| formula | symmetry | system | method | remark | result |
|---|---|---|---|---|---|
| Li$_2$PtBr$_5$ | Cmcm | - | r2SCAN+rVV10 | - | calculated layer band gap 0.00 eV |
| Mn2FeSbO6 | P21/c | at 300 K | r2SCAN+U | - | lattice thermal conductivity 3.3 W/(m K); isotopically pure lattice thermal conductivity 3.3 W/(m K); lattice thermal conductivity in 100 nm grains 2.7 W/(m K); lattice thermal diffusivity 1.1 mm²/s; isochoric heat capacity 3.01 MJ/(m³ K); heat capacity weighted anharmonic linewidth percent of frequency 3.2 |
| Cs3U3SnSe8 | R-3m | - | r2SCAN+rVV10 | - | states at Fermi level with spin-orbit coupling 0.32 per eV per atom |
| LiScO$_2$ | I$\bar{4}$2d | - | MGGAC | - | hole mass (harmonic mean over directions) 3.171 m_e |
| Sc$_4$Ti$_3$SnO$_{14}$ | R$\bar{3}$m | - | r2SCAN | - | density 4.59 g/cm³; cohesive energy 6.60 eV/atom |
| Sr$_2$Hf$_3$O$_8$ | C2/m | H at an interstitial site (H$_{\mathrm{i}}$) | DD-RSH-CAM | - | transition level above valence band (+1/-1) 5.53 eV; transition level below conduction band (+1/-1) 2.11 eV |
| Ba2GaPSn | #11 | holes | r2SCAN + SOC | The undoped crystal's own electrons and holes change the coefficient by 10 μV/K or more up to 10¹⁹ per cm³ at 300 K, up to 10²⁰ at 600 K and up to 10²⁰ at 900 K, and the second set's often at heavier doping and lower temperature too. Those values hang on the gap, and on giving electrons and holes the same relaxation time. r2SCAN usually makes a gap too narrow. HSE06 gives these bands a gap of 0.25 eV | Seebeck coefficient at 600 K (doping 1e+18 per cm³) 37 μV/K; Seebeck coefficient at 600 K (doping 1e+19 per cm³) 57 μV/K; Seebeck coefficient at 600 K (doping 1e+20 per cm³) 106 μV/K; Seebeck coefficient at 600 K (doping 1e+21 per cm³) 30 μV/K |
| MgCrB$_4$ | Pbam | - | r2SCAN | - | magnetic moment 0.00 μB/atom |